DFT results

PBE gives Fe₃GeH in Pm3̄m, no. 221 a conventional cell volume (Z = 1) of 49.20 Å³ and a volume per atom of 9.840 Å³.
HSE06 gives beta-BeI₂ (remark: it relaxed far from the starting structure) a conventional cell volume (Z = 32) of 3619 Å³.
r2SCAN predicts that SrLi₂SiO₄ in I4̄2m, no. 121 has a conventional cell volume of 177.8 Å³ and a number of atoms in the cell of 16.
r²SCAN0 gives Lu₃KF₁₀ in Fm3̄m, no. 225 a conventional cell volume of 1447 Å³ and a number of formula units Z of 8.
LDA gives chalcopyrite AlCuSe₂ a conventional cell volume of 331.8 Å³ and a number of formula units Z of 4.
r2SCAN gives GaIn₃P₄ in I4̄2m, no. 121 a conventional cell volume of 387.8 Å³ and a number of formula units Z of 2.
HSE06 predicts that InSn in P4/mmm has a conventional cell volume (2 atoms) of 54.33 Å³.
MACE-MPA-0 (machine-learned potential) predicts that FeMnS₂O₈ in C2/m, no. 12 has a conventional cell volume of 306.6 Å³ and a number of formula units Z of 2.
optB86b-vdW gives B₃As₂Bi in P3m1, no. 156 a conventional cell volume of 96.35 Å³ and a number of formula units Z of 1.
PBEsol predicts that CdMg₂Ge₄O₇ in R3m, no. 160 has a conventional cell volume (hexagonal axes) of 642.5 Å³ and a number of formula units Z of 3.
PBEsol predicts that Al₃As₂Bi in P3m1, no. 156 has a conventional cell volume (Z = 1) of 153.8 Å³.
rMS-RPBEl predicts that rock-salt ZrC in Fm-3m has a conventional cell volume (Z = 4) of 104.7 Å³.
AM05 gives inverse perovskite InLa₃N a conventional cell volume (Z = 1) of 132.5 Å³.
rev-vdW-DF2 gives Sb₃Te₂ in R3̄m, no. 166 a conventional cell volume (hexagonal axes) of 473.6 Å³, a number of formula units Z of 3 and a volume per atom of 31.57 Å³.
PBEsol predicts that Cu₄GdYb in I4̄m2, no. 119 has a conventional cell volume (12 atoms) of 191.6 Å³.
r2SCAN predicts that ZnSiO3 in Ibam has a conventional cell volume (Z = 8) of 494.0 Å³.